monoclinic MnOF [#11] / r²SCAN+rVV10 / unit cell volume (6 atoms): 65.76 Å³
Cd2MgS3 [Imm2] / DFT (PBEsol) / cell volume: 287.9 Å³ / number of atoms in the cell: 12
Cr3SeBr7 [P3m1] / r²SCAN+rVV10 / unit cell volume (11 atoms): 278.1 Å³
Pd8ZnSb2 [Immm] / DFT (r2SCAN) / unit cell volume (22 atoms): 358.8 Å³